First-principles data

Within HSE06+D3, Na2H2P2O7·6H2O in C2/c is found to have a conventional cell volume of 1123 Å³, a number of atoms in the cell of 124 and a volume per atom of 9.060 Å³.